Ba3Pd2Sn2 [Pbcm] | r2SCAN meta-GGA | conventional cell volume 870.0 Å³ | number of atoms in the cell 28
scheelite-type YVO4 [I41/a] | HSE06 hybrid DFT | conventional cell volume (24 atoms) 281.9 Å³
Ti3Te4 [R-3] | GGA-PBEsol | conventional cell volume (hexagonal axes, 42 atoms) 1134 Å³ | volume per atom 27.01 Å³
HfSi4C3Ge2 [Cm] | r2SCAN meta-GGA | conventional cell volume (Z = 2) 294.0 Å³ | volume per atom 14.70 Å³
Sr2InNiO5 [Ima2] | PBE+U | conventional cell volume (Z = 4) 514.8 Å³ | volume per atom 14.30 Å³
Na2O [Fm-3m] | BLYP | conventional cell volume 176.8 Å³ | number of formula units Z 4
Ba2Ga5Ge3 [Ibam] | r2SCAN meta-GGA | conventional cell volume (40 atoms) 914.8 Å³ | volume per atom 22.87 Å³
InBPSb [P21/m] | GGA-PBEsol | conventional cell volume (8 atoms) 164.7 Å³
K4SiGeSb4 [I222] | SCAN+rVV10 | conventional cell volume (20 atoms) 719.4 Å³
SrCaY2Au4Zn4 [C2/m] | GGA-PBEsol | conventional cell volume 517.3 Å³ | number of atoms in the cell 24
Li2ZnGe [F-43m] | HSE06 hybrid DFT | conventional cell volume 229.1 Å³ | number of atoms in the cell 16 | volume per atom 14.32 Å³
RbVOF4 [Pnma] | PBE+U | conventional cell volume (Z = 4) 483.6 Å³ | volume per atom 17.27 Å³
CdSnCu2O4 [Imm2] | GGA-PBEsol (remark: not the ground state) | conventional cell volume (Z = 2) 246.1 Å³
rock-salt SrSe [Fm-3m] | revPBE | conventional cell volume (8 atoms) 257.9 Å³
TaCu [P-6m2] | DFT-LDA | conventional cell volume (Z = 1) 28.84 Å³ | volume per atom 14.42 Å³
CdIn2SnO6 [P-6m2] | GGA-PBE | conventional cell volume (10 atoms) 144.3 Å³
In5AlP6 [P-4m2] | PET-MAD-S 1.6 (machine-learned potential) | conventional cell volume (Z = 1) 297.3 Å³
K4Nb8SiO18(PO4)4 [P-4m2] | r2SCAN meta-GGA | conventional cell volume (Z = 1) 722.7 Å³
PdLiIn2 [Fm-3m] | GGA-PBEsol | conventional cell volume (Z = 4) 276.3 Å³
α-Al | r2SCAN meta-GGA | conventional cell volume (4 atoms) 63.72 Å³
PbGe2 [Cm] | HSE06 hybrid DFT | conventional cell volume (Z = 4) 342.7 Å³
WMo2Ge4Si2 [Fmm2] | r2SCAN meta-GGA | conventional cell volume (36 atoms) 521.8 Å³
MnAlSi [P4/nmm] | r2SCAN meta-GGA (remark: doubtful) | conventional cell volume (Z = 2) 83.47 Å³
IrRh2Zn [Cmmm] | HSE12 | conventional cell volume (Z = 2) 108.5 Å³ | volume per atom 13.57 Å³